Computed values

## Hf3Mn2RuO in F-43m
r2SCAN results
conventional cell volume: 1700 Å³
number of atoms in the cell: 112
volume per atom: 15.18 Å³

## MgNSe3 in R-3, No. 148
PBE+D3(BJ) results
conventional cell volume (hexagonal axes, Z = 6): 591.7 Å³

## Ag3InGa2Se6 in I-4
r2SCAN+rVV10 results
conventional cell volume: 1224 Å³
number of atoms in the cell: 48

## Cd3STe2 in Imm2
PET-MAD-S 1.6 (machine-learned potential) results
conventional cell volume: 379.5 Å³
number of atoms in the cell: 12
volume per atom: 31.63 Å³

## MgGeO2 in Cmc2_1, No. 36
SevenNet-l3i5 (machine-learned potential) results
conventional cell volume: 198.9 Å³
number of atoms in the cell: 16

## Ga2AlP2Sb in Cm
vdW-DF results
conventional cell volume (12 atoms): 298.2 Å³

## Ga2Al3As4Sb in R3m, No. 160
GFN1-xTB (tight binding) results
conventional cell volume (hexagonal axes): 701.3 Å³
number of formula units Z: 3

## Rb2TlInO4 in P2/m, No. 10
r2SCAN+D3(BJ)-ATM results
conventional cell volume (8 atoms): 128.2 Å³